{"formula": "AlGaMgTe₂Se₂", "sg": "C2", "xc": "r2SCAN+rVV10", "calculated Eg^dir (with SOC) [eV]": 1.99}
{"formula": "GaIr₂Nb₂Sb", "sg": "I-42d", "xc": "r2SCAN", "calculated Eg^dir (with SOC) [eV]": 0.53}
{"formula": "C10H8Br2Cl2N2Pt", "sg": "P-1", "xc": "r2SCAN+rVV10", "calculated Eg^dir (with SOC) [eV]": 2.01}
{"formula": "beta-PbAlO₄B", "xc": "r2SCAN", "calculated Eg^dir (with SOC) [eV]": 2.97}
{"formula": "Au₂RaF₈", "sg": "I-4", "xc": "r2SCAN", "calculated Eg^dir (with SOC) [eV]": 2.92}
{"formula": "AcHIBr", "sg": "R3m", "xc": "r2SCAN+rVV10", "calculated Eg^dir (with SOC) [eV]": 4.03}
{"formula": "ordered CdSnAs₀.₅P₁.₅", "sg": "C2", "xc": "r2SCAN+rVV10", "calculated Eg^dir (with SOC) [eV]": 0.58}
{"formula": "Sc₂LiSbO₆", "sg": "R3", "xc": "r2SCAN", "calculated Eg^dir (with SOC) [eV]": 4.60}
{"formula": "Ag₄GeTe₃", "sg": "Cc", "xc": "r2SCAN+rVV10", "calculated Eg^dir (with SOC) [eV]": 0.37}
{"formula": "Ac₂SeO₆", "sg": "Fm-3m", "xc": "r2SCAN", "calculated Eg^dir (with SOC) [eV]": 3.47}
{"formula": "AuNa₃K₂O₄", "sg": "C2/m", "xc": "r2SCAN", "calculated Eg^dir (with SOC) [eV]": 2.44}
{"formula": "RaSbO₂Br", "sg": "Cmcm", "xc": "r2SCAN", "calculated Eg^dir (with SOC) [eV]": 2.98}